DFT results

At the r2SCAN+rVV10 level, La4GeTeS2 in P2/m, monoclinic shows a lightness in the CIE L*a*b* color space of 58, a color coordinate a* of 2, a colour coordinate b* of -1 and a C* (CIELAB color) of 2.
At the DFT (r2SCAN) level, Pd2Ga3 in P-3m1, trigonal shows a ρ of 8.633 g/cc, a nearest-neighbor distance averaged over all atoms of 2.536 Å, an a-axis length of 4.248 Å, a lattice constant c of 5.195 Å and a mean interatomic distance between gallium and its 6 nearest neighbouring atoms of 2.646 Å.
At the SevenNet-l3i5 (machine-learned potential) level, Mo2NbSi2 in P4/mbm, tetragonal shows a ΔEf of -0.40 eV per atom.
At the DFT (r2SCAN) level, Nb3V3Sb2 in R32 shows a shear modulus of 83.3 GPa, a modulus of elasticity of 216 GPa, a Poisson's ratio ν of 0.30, a ρ of 8.40 g/cc, a bulk modulus −V(∂P/∂V) of 180 GPa and a universal anisotropy index (5G_V/GR + KV/KR − 6) of 0.33.
According to DFT-PBEsol, YLuSc2O6 in P-3m1 (remark: doubtful) has a mh* (harmonic average over directions) of 0.933 m_e.
At the DFT (r2SCAN) level, YbIrF7 in P2_1, monoclinic shows an average volume per atom of 13.9 Å³/atom.
According to DFT (r2SCAN), AgBi2RuO8 in Cmmm, orthorhombic has an unsigned on-site spin magnetic moment (Ru, w/ SOC) of 1.26 μ_B.
At the r2SCAN+rVV10 level, RuC4O4F6 in P-1 shows a phonon cut-off frequency ν_max of 1669 cm-1, a highest zone-centre LO frequency of 1669 cm-1, a DOS-weighted average phonon frequency ωav of 582 cm-1, a first-moment Debye temperature of 1117 K, a largest gap in the phonon spectrum of 226 cm-1 and an E_ZPE of 108.3 meV per atom.
According to DFT (r2SCAN), FrBeF3 in Pnma, orthorhombic has a minimum Be–F interatomic distance of 1.52 Å and a minimum Fr–F interatomic distance of 3.04 Å.
According to r2SCAN+U+rVV10, RbCdFeBr5 in C2/c, monoclinic has a minimum Fe–Br interatomic distance of 2.46 Å, a minimum Cd–Br interatomic distance of 2.64 Å and a minimum Rb–Br interatomic distance of 3.34 Å.
According to DFT (r2SCAN), SrMo2O4(AsO4)2 in P2_1/c, monoclinic (temp. 300 K) has a median phonon MFP for thermal transport of 5.1 nm, a median group velocity vg of the heat carriers of 2.0 km/s and a median τph (heat carriers) of 2.9 ps.
At the r2SCAN with HSE06 band edges level, RhGa deposited on CdSe(000-1) (remark: this method failed its lab check) shows a φBn of 0.35 eV and a φBp of 1.06 eV.